DFT results

| formula | symmetry | system | observed | theory | result |
|---|---|---|---|---|---|
| Li₂FeScO₄ | I4̄m2 | - | - | r2SCAN+U, quasi-harmonic to first order, at constant pressure, with the electrons' part, if any | r2SCAN+U isobaric heat capacity at 300 K 158.4 J/(mol K) |
| antifluorite Mg2Sn | Fm-3m | - | linear thermal expansion coefficient = 16 10⁻⁶/K (300 K), Grüneisen parameter = 1.27 (high-temperature value, thermal expansion), heat capacity = 72.5 J/(mol K) (300 K), standard entropy = 101.5 J/(mol K) (298 K) | PBEsol | mean linear expansion coefficient α at 300 K 16.63 ppm/K; average Grüneisen parameter at 300 K 1.443; constant-pressure heat capacity at 300 K 72.21 J/(mol K); entropy S at T = 298.15 K 103.89 J/(mol K) |
| YInSeS | R3m | - | - | r2SCAN+rVV10 | heat capacity at constant volume (50 K) 43.6 J/(mol K); heat capacity at constant volume (100 K) 72.4 J/(mol K); heat capacity at constant volume (200 K) 90.8 J/(mol K); heat capacity at constant volume (298 K) 95.6 J/(mol K); heat capacity at constant volume (600 K) 98.8 J/(mol K); heat capacity at constant volume (1000 K) 99.2 J/(mol K) |
| C₆H₆Br₃N | P2₁/m | - | - | r2SCAN+rVV10 | vibrational entropy S_vib at T = 50 K 48 J/(mol K); vibrational entropy S_vib at T = 100 K 101 J/(mol K); vibrational entropy S_vib at T = 200 K 182 J/(mol K); vibrational entropy S_vib at T = 298 K 246 J/(mol K); vibrational entropy S_vib at T = 600 K 400 J/(mol K); vibrational entropy S_vib at T = 1000 K 549 J/(mol K) |
| TaCo6Cu | P4/mmm | - | - | PBEsol+DMFT | linear specific heat coefficient γ 77.912 mJ/(mol K²) |
| Ti₂Ge | P6̄2m | - | - | r2SCAN+rVV10, harmonic, at constant volume | molar heat capacity at constant volume at 298 K (harmonic, r²SCAN) 67.5 J/(mol K) |
| AgCuIn2Sn2S8 | Imm2 | - | - | r2SCAN | vibrational entropy S_vib at T = 50 K 56 J/(mol K); vibrational entropy S_vib at T = 100 K 155 J/(mol K); vibrational entropy S_vib at T = 200 K 329 J/(mol K); vibrational entropy S_vib at T = 298 K 451 J/(mol K); vibrational entropy S_vib at T = 600 K 685 J/(mol K); vibrational entropy S_vib at T = 1000 K 861 J/(mol K) |
| SrCu₄Zn₂ | P2₁/c | - | - | first-order quasi-harmonic phonons in HSE06 (with r2SCAN's k-mesh correction) | average linear thermal expansion coefficient at 300 K (HSE06) 23.0 ppm/K; HSE06 Grüneisen parameter γ at 300 K 1.73; HSE06-calculated thermal pressure slope αV·KT at 300 K 4.21 MPa/K; B_Reuss at 300 K from HSE06 55.8 GPa; HSE06 isobaric heat capacity at 300 K 176.4 J/(mol K); HSE06 volume at 300 K including vibrational effects 16.89 A^3/atom |
| Y3InO6 | Ia-3 | - | - | r2SCAN, harmonic, at constant volume | molar heat capacity at constant volume at 298 K (harmonic, r²SCAN) 202 J/(mol K) |
| Ti₄IrPt₃Ge₄ | P4̄3m | - | - | r2SCAN | mean linear expansion coefficient α at 300 K 7.023 ppm/K; average Grüneisen parameter at 300 K 1.600; constant-pressure heat capacity at 300 K 285.4 J/(mol K); entropy S at T = 298.15 K 372.7 J/(mol K) |
| La₂Pd₃Zn₂ | Cmcm | - | - | r2SCAN | energy above hull (E_hull) 9 meV atom⁻¹; cohesive energy 4.05 eV atom⁻¹; density of states at the Fermi level 0.54 per eV per atom; γ_bare 8.89 mJ/(mol K²); calculated density 8.22 g/cm3 |
| WNi₇ | P6̄m2 | under uniaxial strain of -1.5% in the [11̄00] direction | - | PBEsol+DMFT | linear specific heat coefficient γ 21.584 mJ/(mol K²) |
| RbSrMg₄ | F4̄3m | - | - | PET-OMAD-S (machine-learned potential) | minimum optical phonon frequency ω_min at the Γ point (imaginary modes negative) 95.38 1/cm; mean linear expansion coefficient α at 300 K 23.92 ppm/K; average Grüneisen parameter at 300 K 1.122; constant-pressure heat capacity at 300 K 149.04 J/(mol K); entropy S at T = 298.15 K 249.42 J/(mol K) |
| Ba₂Sr₅Mg | Pbam | - | - | r2SCAN | energy above hull (E_hull) 25 meV atom⁻¹; cohesive energy 1.85 eV atom⁻¹; density of states at the Fermi level 1.00 per eV per atom; γ_bare 18.88 mJ/(mol K²); calculated density 2.81 g/cm3 |
| CsB3H8 | Cmcm | - | - | r2SCAN | heat capacity at constant volume (50 K) 42 J/(mol K); heat capacity at constant volume (100 K) 66 J/(mol K); heat capacity at constant volume (200 K) 92 J/(mol K); heat capacity at constant volume (298 K) 120 J/(mol K); heat capacity at constant volume (600 K) 188 J/(mol K); heat capacity at constant volume (1000 K) 236 J/(mol K) |
| PrRh₃B₂ | P6/mmm | - | - | PBEsol+DMFT | linear specific heat coefficient γ 8.028 mJ/(mol K²) |
| Fe2Al9 | P21/c | - | - | r2SCAN | heat capacity at constant volume (50 K) 35 J/(mol K); heat capacity at constant volume (100 K) 117 J/(mol K); heat capacity at constant volume (200 K) 209 J/(mol K); heat capacity at constant volume (298 K) 241 J/(mol K); heat capacity at constant volume (600 K) 265 J/(mol K); heat capacity at constant volume (1000 K) 271 J/(mol K) |
| BaIrSbO₆ | P312 | - | - | r2SCAN | heat capacity at constant volume (50 K) 37.8 J/(mol K); heat capacity at constant volume (100 K) 78.3 J/(mol K); heat capacity at constant volume (200 K) 136.8 J/(mol K); heat capacity at constant volume (298 K) 171.9 J/(mol K); heat capacity at constant volume (600 K) 207.9 J/(mol K); heat capacity at constant volume (1000 K) 217.8 J/(mol K) |
| TaFe (110) surface | Pm3̄m | 4.3 Å slab | - | PBEsol+DMFT | linear specific heat coefficient γ 5.078 mJ/(mol K²) |
| Cu6Sn5 with Pt on 2 of 12 Cu sites | - | - | - | r2SCAN | volumetric change from elements to compound -6.10 %; formation enthalpy -0.163 eV/atom; energy relative to competing phases 0.0083 eV/atom |
| LiVTe2 | C2/m | - | - | r2SCAN | energy above hull (E_hull) 23 meV atom⁻¹; cohesive energy 3.48 eV atom⁻¹; density of states at the Fermi level 0.31 per eV per atom; γ_bare 2.92 mJ/(mol K²); calculated density 5.54 g/cm3; formation enthalpy with spin-orbit coupling -0.784 eV atom⁻¹ |
| cubic perovskite BaNbO₃ | Pm3̄m | biaxially strained by +2% in the (110) plane | - | PBEsol+DMFT | linear specific heat coefficient γ 4.760 mJ/(mol K²) |
| RuCu₈ | I4/mmm | - | - | PBEsol+DMFT | linear specific heat coefficient γ 17.361 mJ/(mol K²) |
| LaNiSnSi | Cmcm | - | - | PBEsol+DMFT | linear specific heat coefficient γ 4.228 mJ/(mol K²) |
| Y₃AuO | Cmcm | - | - | r2SCAN | energy above hull (E_hull) 58 meV atom⁻¹; cohesive energy 5.38 eV atom⁻¹; density of states at the Fermi level 0.79 per eV per atom; γ_bare 9.30 mJ/(mol K²); calculated density 7.50 g/cm3; formation enthalpy with spin-orbit coupling -1.678 eV atom⁻¹ |
| MnAs₂O₄ | P4₂/mbc | - | - | r2SCAN+U | vibrational entropy S_vib at T = 50 K 14.7 J/(mol K); vibrational entropy S_vib at T = 100 K 47.6 J/(mol K); vibrational entropy S_vib at T = 200 K 109.2 J/(mol K); vibrational entropy S_vib at T = 298 K 159.6 J/(mol K); vibrational entropy S_vib at T = 600 K 266.7 J/(mol K); vibrational entropy S_vib at T = 1000 K 352.1 J/(mol K) |
| CeY4N5 | I4/m | - | - | r2SCAN | energy above hull (E_hull) 9 meV atom⁻¹; cohesive energy 6.34 eV atom⁻¹; density of states at the Fermi level 0.49 per eV per atom; γ_bare 11.6 mJ/(mol K²); calculated density 6.28 g/cm3 |
| La₂Ru₁₂P₇ | P6̄ | - | - | r2SCAN | energy above hull (E_hull) 0.0 meV atom⁻¹; cohesive energy 5.89 eV atom⁻¹; density of states at the Fermi level 0.42 per eV per atom; γ_bare 21.0 mJ/(mol K²); calculated density 9.24 g/cm3 |
| Ba₂Nb₅O₉ | P4/mmm | - | - | PBEsol+DMFT | linear specific heat coefficient γ 9.22 mJ/(mol K²) |
| BaPdInSn₂ | - | (100) surface slab, about 10 Å thick, orientation given in the ordered crystal's axes, with gallium in place of the outermost indium | - | PBEsol+DMFT | linear specific heat coefficient γ 6.210 mJ/(mol K²) |
| La₈AuSn₂ | C2/m | - | - | r2SCAN | energy above hull (E_hull) 51 meV atom⁻¹; cohesive energy 4.29 eV atom⁻¹; density of states at the Fermi level 1.01 per eV per atom; γ_bare 26.2 mJ/(mol K²); calculated density 7.01 g/cm3; formation enthalpy with spin-orbit coupling -0.537 eV atom⁻¹ |
| defect chalcopyrite HgGa₂S₄ | - | element: Hg | - | r2SCAN, harmonic | r2SCAN first phonon gap ω_top/ω_bottom (no gap = 1) 1.19; phonon zero-point energy computed with the r2SCAN functional 38.7 meV atom⁻¹; DFT (r2SCAN) vibrational entropy at T = 298 K 224.0 J/(mol K); centroid of the Hg-projected phonon DOS calculated with r2SCAN 59 1/cm; mercury mean force constant ⟨F⟩ calculated with r2SCAN 71 N/m; one-dimensional root-mean-square displacement of mercury at 0 K from r2SCAN 0.0432 Å |